Simulation summary

Task: estimate the rSCAN result for cubic perovskite CaFeO3 (Pm-3m).
Answer: total magnetic moment per formula unit 3.64 μB

Q: What does hybrid DFT (HSE06) give for Tl2LiCrH6 (P-3m1) (remark: another spin order may be lower)?
A: The total magnetic moment per formula unit is 3.0 μB.

Task: estimate the DFT (r2SCAN) result for SrMg$_{9}$Au$_{2}$ (I4$_{1}$/amd).
Answer: total magnetic moment per formula unit 0.00 μB

Q: What does DFT (r2SCAN) give for Ti$_{4}$Co$_{25}$ (I$\bar{4}$3m)?
A: The total magnetic moment per formula unit is 39.83 μB.

Q: What does PW91 give for La$_{3}$FeAl$_{2}$O$_{9}$ (P4/mmm) (remark: doubtful; another spin order may be lower)?
A: The total magnetic moment per formula unit is 2.41 μB.

Q: What does DFT (r2SCAN) give for BaCaTiO$_{4}$ (I$\bar{4}$)?
A: The total magnetic moment per formula unit is 0.00 μB.

Q: What does DFT (r2SCAN) give for Ac$_{2}$HfSe$_{5}$ (Pnma)?
A: The total magnetic moment per formula unit is 0.00 μB.

Q: What does DFT (PBEsol) give for Co$_{5}$Pt$_{3}$Ni$_{2}$ (P4/mmm) (remark: another spin order may be lower)?
A: The total magnetic moment per formula unit is 11.09 μB.

Q: What does r2SCAN+rVV10 give for LiNi$_{5}$Zn$_{2}$GeAs (R3m)?
A: The total magnetic moment per formula unit is 0.00 μB.

Task: estimate the DFT (r2SCAN) result for Zr$_{3}$O$_{3}$N$_{2}$ (Cmcm).
Answer: total magnetic moment per formula unit 0.00 μB

Q: What does DFT (r2SCAN) give for DyNi4B (P6/mmm, hexagonal) (remark: 4f moments left out)?
A: The total magnetic moment per formula unit is 0.00 μB.

Task: estimate the DFT (r2SCAN) result for Ni$_{4}$SiP$_{6}$S (R3).
Answer: total magnetic moment per formula unit 0.00 μB